DFT results

r2SCAN+rVV10 gives Br₂Cs₂F₂Pb (space group I4/mmm, tetragonal) an electron effective mass in the ab plane of 0.60 m_e and an electron effective mass along c of 1.5 m_e.
r2SCAN+rVV10 predicts that IrRbTe₂ (space group R-3m, rhombohedral) has an electron effective mass in the ab plane of 0.23 m_e and an electron effective mass along c of 0.41 m_e.
r2SCAN+rVV10 predicts that C₂H₂₀CdN₆O₁₂S₂ (space group P-1, triclinic) has a conduction-band effective mass 12° off the ac-plane normal of 0.60 m_e, an effective electron mass at 16° to the a direction of 0.66 m_e and an electron effective mass at 16° from the normal to the ab plane of 1.1 m_e.
r2SCAN+U predicts that Rb2Ni(H2P2O7)2·2H2O (space group P-1) has an effective electron mass at 4° to the a direction of 19 m_e and an electron effective mass at 24° from the normal to the ab plane of 43 m_e.
r2SCAN+rVV10 predicts that K₄La₃NpS₈ (space group R-3m, rhombohedral) has an electron effective mass in the ab plane of 0.62 m_e and an electron effective mass along c of 0.82 m_e.
DFT (r2SCAN) gives Li3RhNp2Se6 (space group C2/m) a me* at 2° from [101] of 0.66 m_e, a me* at 3° from [10−1] of 0.73 m_e and an electron effective mass along the b axis of 1.0 m_e.
r2SCAN+rVV10 gives Na2CeCdSe4 (space group P2/m) an electron effective mass along the b axis of 12 m_e.
DFT (r2SCAN) predicts that Cs₂F₆KNp (space group R-3m, rhombohedral) has an electron effective mass in the ab plane of 0.53 m_e and an electron effective mass along c of 0.49 m_e.
DFT (r2SCAN) gives HgMoO₆Ti (space group P3, trigonal) an electron effective mass in the ab plane of 1.3 m_e and an electron effective mass along c of 1.0 m_e.
DFT (r2SCAN) predicts that Bi₂Pd₄Sb₂Zr₃ (space group I-42m, tetragonal) has an electron effective mass in the ab plane of 0.27 m_e and an electron effective mass along c of 0.97 m_e.
r2SCAN+rVV10 gives B₄BiH₃O₉ (space group P-1, triclinic) an effective electron mass at 17° to the a direction of 1.2 m_e, a me* at 20° from [111] of 1.8 m_e and a me* at 10° from [1−11] of 2.3 m_e.
DFT (r2SCAN) gives F₈Sc₂Sr (space group C2/m, monoclinic) an effective mass of electrons at an angle of 22° to the crystallographic c axis of 2.5 m_e and a me* at 2° from [101] of 6.9 m_e.
r2SCAN+rVV10 predicts that CsRbSe₃Sn (space group C2/m, monoclinic) has an electron effective mass along the b axis of 0.79 m_e, a me* at 19° from [101] of 1.2 m_e and a me* at 3° from [10−1] of 2.2 m_e.
DFT (r2SCAN) predicts that BaO₆SnTe (space group P-31c, trigonal) has an electron effective mass in the ab plane of 0.42 m_e and an electron effective mass along c of 0.62 m_e.
r2SCAN+rVV10 predicts that PuS₄SrTl₂ (space group P2/m, monoclinic) has an effective electron mass at 2° to the a direction of 2.6 m_e and an electron effective mass along the b axis of 6.7 m_e.
r2SCAN+rVV10 predicts that C₁₂H₃₆AlCl₃O₆S₆ (space group R-3, rhombohedral) has an electron effective mass in the ab plane of 3.8 m_e and an electron effective mass along c of 2.4 m_e.
DFT (r2SCAN) predicts that O₁₄Te₂Tl₂U₃ (space group P-1, triclinic) has an effective electron mass at 2° to the a direction of 15 m_e.
DFT (r2SCAN) gives dysprosium oxymolybdate (space group C2/c, monoclinic) an effective mass of electrons at an angle of 6° to the crystallographic c axis of 4.5 m_e, an electron eff. mass (6° off the (100) normal) of 25 m_e and an electron effective mass along the b axis of 39 m_e.
DFT (r2SCAN) predicts that As₂Mg₂Zn (space group P3m1, trigonal) has an electron effective mass in the ab plane of 0.24 m_e and an electron effective mass along c of 0.22 m_e.
r2SCAN+rVV10 gives Br₃ClPu (space group Imma, orthorhombic) an electron mass parallel to the a-axis of 4.0 m_e, an electron effective mass along the b axis of 9.7 m_e and an electron effective mass along c of 12 m_e.
DFT (r2SCAN) gives MgO₁₂S₃Zr (space group R3c, rhombohedral) an electron effective mass in the ab plane of 5.0 m_e and an electron effective mass along c of 4.3 m_e.
DFT (r2SCAN) gives Li₆O₇Pb₂ (space group P-1, triclinic) a me* at 12° from [1−10] of 0.42 m_e, a me* at 12° from [110] of 0.50 m_e and an electron effective mass at 9° from the normal to the ab plane of 0.60 m_e.
r2SCAN+U gives CaO₁₂P₄V (space group C2/c, monoclinic) an electron eff. mass (18° off the (100) normal) of 0.51 m_e, an electron effective mass along the b axis of 0.53 m_e and an effective mass of electrons at an angle of 18° to the crystallographic c axis of 0.59 m_e.
r2SCAN+U gives vanadium oxydifluoride (space group Cc, monoclinic) a conduction-band effective mass along the [101] axis of 1.7 m_e and an electron effective mass along the b axis of 5.0 m_e.
r2SCAN+U predicts that Cr₃Nb₂O₁₆Ti₃ (space group P1, triclinic) has an effective electron mass at 10° to the a direction of 2.1 m_e and a conduction-band effective mass 10° off the ac-plane normal of 20 m_e.
r2SCAN+rVV10 gives CdC₄O₄·2H₂O (space group P2₁/c, monoclinic) an electron effective mass along the b axis of 0.72 m_e, an effective mass of electrons at an angle of 8° to the crystallographic c axis of 0.98 m_e and an electron eff. mass (8° off the (100) normal) of 1.4 m_e.
r2SCAN+rVV10 predicts that Cl₆PdScTl (space group P312, trigonal) has an electron effective mass in the ab plane of 8.2 m_e and an electron effective mass along c of 7.8 m_e.
r2SCAN+rVV10 gives C₈H₁₈N₂NiS₂ (space group Pc, monoclinic) an electron effective mass along c of 3.4 m_e and an electron effective mass m* parallel to the reciprocal axis a* of 11 m_e.
DFT (r2SCAN) predicts that C₂CeLiN₄ (space group P2₁/m, monoclinic) has an electron effective mass along the b axis of 38 m_e and an electron effective mass at 7° from the normal to the ab plane of 41 m_e.
DFT (r2SCAN) gives Ac₃CuGa₂O₉ (space group P-3m1, trigonal) an electron effective mass in the ab plane of 0.88 m_e and an electron effective mass along c of 0.99 m_e.
DFT (r2SCAN) predicts that NaAg2CuCl6 (space group P1) has a me* at 9° from [11−1] of 1.1 m_e, a me* at 6° from [1−11] of 7.7 m_e and a me* at 22° from [011] of 14 m_e.
r2SCAN+rVV10 predicts that C₁₇H₁₄O (space group P-1, triclinic) has an effective electron mass at 3° to the a direction of 4.7 m_e, a conduction-band effective mass 17° off the ac-plane normal of 30 m_e and an electron effective mass at 16° from the normal to the ab plane of 43 m_e.